Computed values

| Compound | Symmetry | System | Functional | Remark | Result | observed |
|---|---|---|---|---|---|---|
| rock-salt TiC | Fm-3m | - | optB86b-vdW | - | near-Fermi-level density of states (DOS, window half-width ≈ 0.2 eV) 0.150 states/eV per atom | - |
| orthorhombic BiOAt | #62 | - | r²SCAN+rVV10, averaged at 300 K | - | avg. mh* 0.62 m_e | - |
| cubic Mo3ScC3 | #221 | - | r2SCAN meta-GGA | - | ρ 7.51 g/cm^3; energy above the convex hull of competing phases 130 meV per atom; cohesive energy per atom 6.46 eV atom⁻¹; DOS(EF) 0.38 per eV per atom | - |
| WRe3O8 | P2 | - | r2SCAN meta-GGA | - | ΔEf -1.76 eV atom⁻¹ | - |
| tetragonal Sr2Sb | #139 | - | r2SCAN meta-GGA | - | net magnetic moment μ 0.00 Bohr magnetons per atom | - |
| orthorhombic VMgO3 | #63 | - | r²SCAN+U | - | ρ 2.95 g/cm^3; energy above the convex hull of competing phases -1 meV per atom | - |
| cubic SnZnPt | #216 | - | DFT (PBEsol) | - | net magnetic moment μ 0.00 Bohr magnetons per atom | - |
| trigonal Ti2TaC3 | #164 | - | AM05 | - | mean atomic volume 10.3 A^3/atom | - |
| tetragonal Lu2MgO4 | #139 | - | DFT (PBE) | - | calculated minimum vertical band gap 3.410 eV | - |
| trigonal LaGeCl7 | #147 | - | HSEsol | - | calculated minimum direct energy gap 5.98 eV; ρ 2.02 g/cm^3; energy above the convex hull of competing phases 63 meV per atom | - |
| GeSb2Se4 | R-3m | - | r²SCAN, of the electrons alone | - | refractive index (RI) 4.576; birefringence 1.777 | - |
| hexagonal Ir2ThB3 | #191 | - | r2SCAN meta-GGA | - | mean atomic volume 13.3 A^3/atom | - |
| K2TiOF4 | P4/mmm | - | HSE06, on the structure from r²SCAN, of the electrons alone, at long wavelengths | - | HSE06 refractive index 1.540; HSE06-calculated refractive-index anisotropy Δn 0.327 | - |
| tetragonal ZnHg2Mg2 | #83 | - | r2SCAN meta-GGA | - | net magnetic moment μ 0.00 Bohr magnetons per atom | - |
| rhombohedral Bi2PbPo4 | #166 | - | optB86b-vdW | - | calculated band gap Eg 0.00 eV | - |
| rock-salt CsCl | Fm-3m | - | DFT (PBEsol) | - | Hill shear modulus 6.71 GPa; Young's modulus E in the Hill approximation 17.50 GPa; single-crystal elastic constant C11 34.34 GPa; single-crystal elastic constant C12 5.05 GPa; single-crystal elastic constant C44 3.74 GPa | CsCl (Pm-3m): Young's modulus = 25 GPa; CsCl (cubic, Pm-3m): shear modulus = 10 GPa (polycrystal, 293 K) |
| B1 lutetium nitride | - | - | r2SCAN meta-GGA | - | ρ 11.81 g/cm^3; cohesive energy per atom 6.63 eV atom⁻¹ | density = 11.6 g/cm³ |
| triclinic Y2MoO12Se3 | #2 | - | r2SCAN meta-GGA | - | ρ 4.92 g/cm^3; energy above the convex hull of competing phases -20 meV per atom; cohesive energy per atom 5.15 eV atom⁻¹ | - |
| NiGa2 | P-3m1 | on the lattice of NiAl2 | DFT (PBEsol) | doubtful | mean Fermi speed 6.293 10⁵ m/s | - |
| hexagonal SnAgAu2 | #187 | - | r2SCAN meta-GGA | doubtful | lattice parameter c 5.547 Å | - |
| Li9Fe5O14 | P-1 | - | r²SCAN+U | - | mean atomic volume 8.4 A^3/atom | - |
| monoclinic LaICl2 | #11 | - | HSE06 hybrid DFT | - | calculated band gap Eg 4.08 eV | - |
| orthorhombic Pd4Nd8PbBa3O20 | #30 | - | r2SCAN meta-GGA | - | ρ 7.72 g/cm^3; energy above the convex hull of competing phases 19 meV per atom | - |
| FeSi-type AlPd | - | - | DFT-LDA | - | near-Fermi-level density of states (DOS, window half-width ≈ 0.2 eV) 0.267 states/eV per atom | - |
| monoclinic Ni2Tl5Cl9 | #12 | - | r²SCAN+U | - | net magnetic moment μ 0.00 Bohr magnetons per atom | - |
| cubic HfTa3C4 | #221 | - | PET-MAD-S 1.6 (machine-learned potential) | - | bulk modulus B 252 GPa | - |
| L21 GaPd2Sc | - | - | PET-OMAD-S (machine-learned potential) | without LO-TO splitting | top zone-centre optical mode 234 cm⁻¹ | - |
| rhombohedral Rh2SbTe2 | #160 | - | r²SCAN+rVV10 | - | ΔEf -0.43 eV atom⁻¹ | - |
| tetragonal Al4Ga2LuGd | #123 | - | r2SCAN meta-GGA | - | ΔEf -0.45 eV atom⁻¹ | - |
| CrB-type yttrium monosilicide | - | - | r2SCAN meta-GGA | - | mean atomic volume 21.7 A^3/atom | - |
| rhombohedral Nb2CS2 | #166 | two-dimensional (2D) nanosheet, 3-layer slab | PBE+D3(BJ) | - | cleavage energy Ecl 0.63 J m-2 | - |
| tetragonal CuZrSiAs | #129 | - | r²SCAN+rVV10 | - | ρ 6.68 g/cm^3; energy above the convex hull of competing phases 4 meV per atom; cohesive energy per atom 5.20 eV atom⁻¹; DOS(EF) 0.15 per eV per atom | - |